Calculated properties

crystal  space group  functional  dNN(V–Cl) [Å]  dNN(Pb–Cl) [Å]  dNN(K–Cl) [Å]
K2PbVCl8  P2/m  r²SCAN+U+rVV10  2.28  2.76  2.96